{"formula": "Zr₃Ir₂CuZnAl₂", "sg": "Amm2, No. 38", "xc": "DFT-r2SCAN", "volume [Å³ per atom]": 16.9}
{"formula": "Ca₂MgNi₃Ge₄", "sg": "P4̄m2, No. 115", "xc": "DFT-r2SCAN", "remark": "metallic, and in good metals electrons carry most of the heat", "bulk over shear modulus": 2.16, "longitudinal sound speed [km/s]": 5.17, "transverse sound speed [km/s]": 2.77, "mean sound speed [km/s]": 3.09, "Debye temperature [K]": 356, "minimum lattice thermal conductivity [W/(m K)]": 0.89}
{"formula": "CdGeAsP", "sg": "I2₁2₁2₁, No. 24", "xc": "DFT-r2SCAN", "lattice thermal conductivity along a at 300 K by the Boltzmann equation in r2SCAN [W/(m K)]": 8.38, "lattice thermal conductivity along b at 300 K by the Boltzmann equation in r2SCAN [W/(m K)]": 8.66, "lattice thermal conductivity along c at 300 K by the Boltzmann equation in r2SCAN [W/(m K)]": 7.91, "free path beyond which half of the heat is carried at 300 K by the Boltzmann equation in r2SCAN [nm]": 239.8, "mean lattice thermal conductivity with one isotope of each element at 300 K by the Boltzmann equation in r2SCAN [W/(m K)]": 8.47, "share of the heat-carrying phonons' scattering that is by four-phonon collisions at 300 K by the Boltzmann equation in r2SCAN [%]": 11.9}
{"formula": "Sr₂NiReO₆", "sg": "I4/m, No. 87", "case": "(101) face, terminated by half a layer of Ni, with O beneath", "xc": "DFT-r2SCAN", "outer atoms move out from slab middle (Ni) [Å]": -0.61}